Computed values

| Compound | Symmetry | Theory | Magnetization M [Bohr magnetons per atom] |
|---|---|---|---|
| La2InGa2 | P4/mbm | r2SCAN | 0.00 |
| K-Mg-In compound KMg2In4 | P4/mmm, no. 123 | r2SCAN | 0.00 |
| ZnP2 (zinc phosphide) | Pna21, no. 33 | r2SCANh | 0.00 |
| AgZrF6 (silver zirconium fluoride) | I4/mmm, no. 139 | r2SCAN | 0.00 |
| AgMg2AlS4 (silver magnesium aluminum sulfide) | Pmn21, no. 31 | HSEsol | 0.00 |
| Li3Pt2BC | P-6m2, no. 187 | r2SCAN+rVV10 | 0.00 |
| β-SrCN2 | - | r2SCAN+rVV10 | 0.00 |
| Zr-Nb-Fe-Co compound ZrNbFe3Co | R3m, no. 160 | r2SCAN | 1.25 |